First-principles data

orthorhombic MoRu5 [#65]; LDA; cell volume 161.3 Å³; number of atoms in the cell 12; volume per atom 13.44 Å³
cubic Ba2UMgS6 [#225]; SevenNet-l3i5 (machine-learned potential); volume of the conventional unit cell 1036 Å³; number of formula units Z 4
hexagonal SnGe [#187]; LDA; unit-cell volume 108.9 Å³; number of formula units Z 2; volume per atom 27.21 Å³
cubic Ca4SiP4 [#218]; r2SCAN+rVV10; unit cell volume (Z = 8) 1652 Å³; volume per atom 22.94 Å³
orthorhombic ordered Na0.6Li0.4I [#44]; MACE-MPA-0 (machine-learned potential); volume of the conventional unit cell (20 atoms) 702.1 Å³
gamma-Hf(H2PO4)(PO4)·2H2O; r2SCAN+rVV10; unit cell volume 421.8 Å³; number of atoms in the cell 38; volume per atom 11.10 Å³
tetragonal Y4Hf3 [#139]; r2SCAN; unit-cell volume (14 atoms) 389.6 Å³; volume per atom 27.83 Å³
PrFeO3 [Pnma]; r2SCAN+U; conventional cell volume 241.8 Å³; number of formula units Z 4
tetragonal Fe8Co2GaSn [#139]; HSE06 (remark: doubtful: it relaxed to a cell whose proportions differ from the given one's by over 8%); unit cell volume (Z = 2) 322.0 Å³; volume per atom 13.42 Å³
trigonal MnTiN2 [#156]; r2SCAN; unit cell volume (4 atoms) 42.56 Å³; volume per atom 10.64 Å³
NaGaGe2O6 pyroxene; r2SCAN+rVV10; volume of the unit cell 449.2 Å³; number of atoms in the cell 40
orthorhombic KVTe3 [#20]; TM (remark: doubtful: the cell isn't fully relaxed); unit cell volume (20 atoms) 596.0 Å³; volume per atom 29.80 Å³
orthorhombic SrLa2BeO5 [#33]; r2SCAN; unit-cell volume 478.4 Å³; number of atoms in the cell 36
L11 PdAg [R-3m]; MACE-MPA-0 (machine-learned potential); conventional cell volume (hexagonal axes, 6 atoms) 98.99 Å³; volume per atom 16.50 Å³
tetragonal Li4CuZnGa2 [#115]; r2SCAN; unit cell volume (8 atoms) 109.7 Å³
cubic Rb2MgF4 [#227]; r2SCAN; unit cell volume 1085 Å³; number of formula units Z 8
monoclinic NaLi6Pb8Cl24 [#5]; HSEsol; volume of the unit cell 4270 Å³; number of formula units Z 4
IrNiSb [P4/nmm]; vdW-DF2; volume of the unit cell (6 atoms) 105.0 Å³
tetragonal TaAu [#123]; r2SCAN; cell volume V (2 atoms) 34.61 Å³
SrCu5 [F-43m]; PBEsol; conventional cell volume 356.8 Å³; number of atoms in the cell 24; volume per atom 14.87 Å³
NiRhPt2 [P4/mmm]; r2SCAN; cell volume 55.56 Å³; number of atoms in the cell 4
ScAl2InO6 [R3]; SevenNet-l3i5 (machine-learned potential); cell volume (hexagonal axes) 309.2 Å³; number of atoms in the cell 30
Cs2Na2As [R-3m]; r2SCAN+rVV10; cell volume (hexagonal axes) 729.1 Å³; number of atoms in the cell 15
rhombohedral ordered In0.25Ga0.75P [#160]; LDA; unit cell volume (hexagonal axes, 24 atoms) 503.3 Å³; volume per atom 20.97 Å³
rhombohedral BaCaTe2 [#166]; r2SCAN; volume of the unit cell (hexagonal axes) 456.4 Å³; number of formula units Z 3
In3Se2S [Cm]; rev-vdW-DF2; unit cell volume (24 atoms) 690.0 Å³; volume per atom 28.75 Å³
orthorhombic MnNi5Cu6 [#71]; PBEsol; volume of the unit cell (Z = 2) 264.0 Å³
triclinic InSnBSe5 [#1]; r2SCAN+rVV10; volume of the conventional unit cell (Z = 6) 1148 Å³
tetragonal Ag3GeS4 [#121]; r2SCANh; volume of the unit cell (Z = 2) 357.4 Å³; volume per atom 22.34 Å³
Sr2CdO3 [P-3m1]; r2SCAN; unit cell volume (6 atoms) 94.21 Å³; volume per atom 15.70 Å³
hexagonal BaAuSn [#187]; PBEsol; unit cell volume 88.30 Å³; number of formula units Z 1; volume per atom 29.43 Å³
Li3Hg2In3Se8 [P-4]; HSE06; cell volume 433.5 Å³; number of formula units Z 1; volume per atom 27.09 Å³